DFT results

cubic V2MoZn (space group Fm-3m) by DFT (r2SCAN) -> density 7.67 g/cm³, cohesive energy 4.17 eV/atom, states at Fermi level 0.034 per eV per atom
monoclinic InAlTe3 (space group Cc) by r2SCAN+rVV10 -> density 5.14 g/cm³, energy above competing phases -1 meV/atom, cohesive energy 3.25 eV/atom
rhombohedral NiPtF6 (space group R-3) by DFT-PBE -> density 5.99 g/cm³, energy above competing phases -80 meV/atom, cohesive energy 3.66 eV/atom [experiment: density = 6.35 g/cm³ (LiSbF6 type, powder)]
monoclinic Gd4Ag15In5 (space group Cm) by DFT (r2SCAN) -> density 9.52 g/cm³, energy above competing phases 43 meV/atom, cohesive energy 3.18 eV/atom, states at Fermi level 0.29 per eV per atom
tetragonal Th2Au2Zn (space group P4/mbm) by DFT (r2SCAN) -> density 12.44 g/cm³, cohesive energy 4.59 eV/atom, states at Fermi level 0.688 per eV per atom
tetragonal Cu3VS4 (space group I-42m) by r2SCAN+rVV10 -> density 4.39 g/cm³, energy above competing phases 76 meV/atom, cohesive energy 4.33 eV/atom [experiment: Cu3VS4 (sulvanite, P-43m): density = 3.86 g/cm³]
Th2ZrPt3Sn3 (space group Cm) by DFT (r2SCAN) -> density 11.20 g/cm³, cohesive energy 6.07 eV/atom
orthorhombic PtCuIn3Sn (space group Pmm2) by DFT-PBEsol -> density 9.45 g/cm³, states at Fermi level 0.32 per eV per atom
triclinic MnIrF6 (space group P-1) by r2SCAN+U -> density 5.70 g/cm³, energy above competing phases -24 meV/atom
orthorhombic Mg5Ga3 (space group Pnma) by DFT (r2SCAN) -> density 3.52 g/cm³, energy above competing phases 46 meV/atom, cohesive energy 2.25 eV/atom, states at Fermi level 0.35 per eV per atom
Eu2FeO4 (space group I4/mmm) by r2SCAN+rVV10 -> density 7.97 g/cm³, cohesive energy 5.80 eV/atom, states at Fermi level 1.06 per eV per atom
YPdPb (space group P-62m) by DFT-PBE -> density 9.64 g/cm³, cohesive energy 4.34 eV/atom, states at Fermi level 0.34 per eV per atom
cubic NaBaAlF6 (space group F-43m) by DFT (r2SCAN) -> density 3.84 g/cm³, energy above competing phases 34 meV/atom, cohesive energy 5.14 eV/atom
Ca2PCl (space group R-3m) by r2SCAN+rVV10 -> density 2.43 g/cm³, energy above competing phases 17 meV/atom, cohesive energy 4.28 eV/atom
GeSbTe2Cl (space group R3m) by r2SCAN+rVV10 -> density 5.50 g/cm³, energy above competing phases 52 meV/atom, cohesive energy 2.95 eV/atom
Ba2HgAs2 (space group Pnnm) by r2SCAN+rVV10 -> density 5.66 g/cm³, cohesive energy 3.29 eV/atom
trigonal zirconium(I) bromide (space group P3m1) by DFT-PBE -> density 5.08 g/cm³, energy above competing phases 40 meV/atom, cohesive energy 4.76 eV/atom, states at Fermi level 0.49 per eV per atom
orthorhombic BaNiS2 (space group Cmcm) by DFT (r2SCAN) -> density 4.60 g/cm³, cohesive energy 4.55 eV/atom, states at Fermi level 0.156 per eV per atom [experiment: BaNiS2 (tetragonal, P4/nmm): density = 4.94 g/cm³ (single crystal, directly measured density)]
YbZnSi (space group P63/mmc) by hybrid DFT (HSE06) -> density 7.02 g/cm³
rhombohedral thallium hydroxide (space group R3m) by rev-vdW-DF2 -> density 6.56 g/cm³ [experiment: TlOH (phase not stated): density = 7.44 g/cm³ (298 K)]
hexagonal titanium tritelluride (space group P6_3/mcm) by rev-vdW-DF2 -> density 6.31 g/cm³, energy above competing phases 156 meV/atom, states at Fermi level 0.85 per eV per atom
SrEu4O5 (space group I4/m) by DFT (r2SCAN) -> density 7.89 g/cm³, energy above competing phases 13 meV/atom, cohesive energy 5.48 eV/atom, states at Fermi level 0.41 per eV per atom
trigonal carborundum (space group P3m1) by DFT-PBEsol -> density 3.096 g/cm³, mean distance to the nearest neighbour 1.797 Å, lattice constant a 3.083 Å, lattice constant c 7.836 Å, mean distance from the C site to its 4 nearest neighbours 1.847 Å [experiment: SiC (phase not stated): density = 3.2 g/cm³ (fibre)]
monoclinic HfWO5 (space group C2/c) by DFT-PBE -> density 5.89 g/cm³, cohesive energy 7.00 eV/atom
trigonal ZrTeS (space group P-3m1) by r2SCAN+rVV10 -> density 5.22 g/cm³, energy above competing phases 35 meV/atom, cohesive energy 5.25 eV/atom, states at Fermi level 0.26 per eV per atom
trigonal magnesium thioindate (space group P-3m1) by r2SCAN+rVV10 -> density 3.83 g/cm³, energy above competing phases 37 meV/atom, cohesive energy 3.79 eV/atom [experiment: MgIn2S4 (spinel, Fd-3m): density = 4.132 g/cm³ (X-ray density)]
monoclinic scandium sesquichloride (space group C2/m) by r2SCAN+rVV10 -> density 2.93 g/cm³, energy above competing phases -8 meV/atom, cohesive energy 4.55 eV/atom
cubic Ra2CrVO6 (space group Fm-3m) by r2SCAN+U -> density 8.42 g/cm³
hexagonal Be2HfN2 (space group P6_3/mmc) by DFT (r2SCAN) -> density 8.83 g/cm³, energy above competing phases 177 meV/atom, cohesive energy 5.92 eV/atom
orthorhombic CoAsO4 (space group Imma) by r2SCAN+U -> density 5.10 g/cm³
tetragonal Hf3Si2 (space group P4/mbm) by DFT (r2SCAN) -> density 10.96 g/cm³, energy above competing phases -21 meV/atom, cohesive energy 6.53 eV/atom, states at Fermi level 0.64 per eV per atom [experiment: density = 10.92 g/cm³ (U3Si2 type)]
rhombohedral HfZr3OCl4 (space group R3m) by r2SCAN+rVV10 -> density 5.37 g/cm³, energy above competing phases 34 meV/atom, cohesive energy 5.64 eV/atom, states at Fermi level 0.13 per eV per atom